Computed values

Li3Cu2O4 (C2/m, no. 12), neutral v_Li, under Li-rich conditions, 4i site with fractional coordinates 0.36, 0, 0.63; r²SCAN (remark: Another defect let the crystal relax to a form that is 2 meV per atom lower, so the crystal may be unstable, though in a metal so small a gain may come from the sampling of k-points); unrelaxed formation energy 3.59 eV
Bi2Cu2O2SeS (P4mm), neutral O vacancy, O-rich; r²SCAN; unrelaxed formation energy 3.75 eV; change of net moment 0.0 μB
Mn2RuSi (F-43m, no. 216), neutral v_Mn, Wyckoff position 4a at (0, 0, 0), Mn-rich limit; r²SCAN; unrelaxed formation energy 1.04 eV; change of net moment 3.3 μB
half-Heusler TaCoSn, neutral v_Co, Co-rich conditions; r²SCAN; unrelaxed formation energy 3.42 eV